Simulation summary

| Compound | Symmetry | Method | Remark | Bulk over shear modulus | Longitudinal sound speed [km/s] | Transverse sound speed [km/s] | Mean sound speed [km/s] | Debye temperature [K] | Minimum lattice thermal conductivity [W/(m K)] |
|---|---|---|---|---|---|---|---|---|---|
| Al$_{5}$CuIr$_{4}$ | P4/mmm | r2SCAN | metallic, and in good metals electrons carry most of the heat | 1.88 | 5.61 | 3.13 | 3.49 | 438 | 1.2 |
| Pt$_{2}$CoFe | P4/mmm | r2SCAN | metallic, and in good metals electrons carry most of the heat | 2.32 | 4.78 | 2.50 | 2.79 | 348 | 0.95 |